First-principles data

r2SCAN+U run on Be₃AlCrVO₈ in P2₁/m finished: maximum local magnetic moment = 2.41 Bohr magnetons, magnetic polarization J = 0.00 T, energy gain of the FM state over the most stable alternative spin configuration = -3.7 meV per magnetic atom
DFT (r2SCAN) run on La₃Pt₄Sn₄ in Immm finished: elastic modulus c11 = 170 GPa, elastic modulus c12 = 97.4 GPa, elastic modulus c13 = 75.7 GPa, elastic modulus c22 = 136 GPa, elastic modulus c23 = 70.6 GPa, elastic modulus c33 = 166 GPa